First-principles data

r2SCAN+rVV10 with HSE06 band edges run on 2H-tungsten(IV) selenide, P on the W site, at the defect's most favorable μ limit (remark: further charges may be stable) finished: formation energy with the Fermi level at midgap = 2.38 eV
r2SCAN with HSE06 band edges run on wolframite indium orthoniobate, O monovacancy, Wyckoff position 4g (0.24, 0.12, 0.6), chemical potential limit giving the lowest defect formation energy (remark: further charges may be stable) finished: formation energy with the Fermi level at midgap = 0.26 eV